| compound | space group | theory | average on-site force constant of Bi [N/m] | average on-site force constant of In [N/m] | average on-site force constant of Ta [N/m] | average on-site force constant of O [N/m] |
|---|---|---|---|---|---|---|
| TaIn₂BiO₈ | Cmmm | r2SCAN | 428 | 267 | 383 | 199 |